DFT results

| formula | symmetry | method | thermal expansion at 300 K (a) [ppm/K] | thermal expansion at 300 K (b) [ppm/K] | thermal expansion at 300 K (c) [ppm/K] |
|---|---|---|---|---|---|
| HgCu2SiS4 | I-42m | r²SCAN | 10.9 | 10.9 | 8.7 |
| Zr3O | R-3c | r²SCAN | 5.9 | 5.9 | 8.6 |
| AlGaN2 | Pmc21 | r²SCAN | 3.4 | 3.6 | 3.2 |